CsLiSeO4 (space group P31c) / r2SCAN meta-GGA / vibrational entropy (50 K) 29.4 J/(mol K) / vibrational entropy (100 K) 70.7 J/(mol K) / vibrational entropy (200 K) 134.4 J/(mol K) / vibrational entropy (298 K) 182.7 J/(mol K) / vibrational entropy (600 K) 286.3 J/(mol K) / vibrational entropy (1000 K) 370.3 J/(mol K)
CaGa (space group Cmcm) / r2SCAN meta-GGA / vibrational entropy (50 K) 9.2 J/(mol K) / vibrational entropy (100 K) 28.2 J/(mol K) / vibrational entropy (200 K) 57.2 J/(mol K) / vibrational entropy (298 K) 76.0 J/(mol K) / vibrational entropy (600 K) 110.2 J/(mol K) / vibrational entropy (1000 K) 135.6 J/(mol K)
MgAl2TeO6 (space group C2/c) / r2SCAN meta-GGA / vibrational entropy (50 K) 7 J/(mol K) / vibrational entropy (100 K) 31 J/(mol K) / vibrational entropy (200 K) 97 J/(mol K) / vibrational entropy (298 K) 158 J/(mol K) / vibrational entropy (600 K) 301 J/(mol K) / vibrational entropy (1000 K) 420 J/(mol K)
CuSeO4 (space group P2_1/m) / r2SCAN meta-GGA / vibrational entropy (50 K) 9.0 J/(mol K) / vibrational entropy (100 K) 32.4 J/(mol K) / vibrational entropy (200 K) 80.4 J/(mol K) / vibrational entropy (298 K) 120.0 J/(mol K) / vibrational entropy (600 K) 207.0 J/(mol K) / vibrational entropy (1000 K) 279.0 J/(mol K)